DFT results

When tetragonal Zn2CuSrGe (#107) is calculated with r²SCAN, the crystallographic density Dx is 6.16 g cm⁻³, the atomisation energy per atom is 2.83 eV per atom and the Fermi-level density of states is 0.309 per eV per atom.

We ran HSE06 on hexagonal Sr3BO3As (#194) and found that its electronic part of the relative permittivity (εel) is 4.46, its refractive index n is 2.11, its linear birefringence is 0.096, its R (below Eg) is 0.128 and its electronic polarisability is 20.1 Å³ per formula unit.